With PET-OMat-S (machine-learned potential), we obtain for Bh CoPt (P-6m2) a unit cell volume of 27.14 Å³ and a number of formula units Z of 1. With optB88-vdW, we obtain for ZrMoN (P4/nmm) a conventional cell volume (Z = 2) of 82.28 Å³. Calculations on paraelectric LiNbO₃ with DFT-PBE yield a volume of the conventional unit cell (hexagonal axes) of 325.6 Å³, a number of atoms in the cell of 30 and a volume per atom of 10.85 Å³. Calculations on Ba₂Fe₂GeO₇ (P2₁2₁2₁) with r2SCAN+U yield a conventional cell volume (Z = 4) of 784.8 Å³ and a volume per atom of 16.35 Å³.